According to HISS+SOC, orthorhombic Fr2LiTl3Cl6 in Amm2 has a computed band gap of 3.8 eV.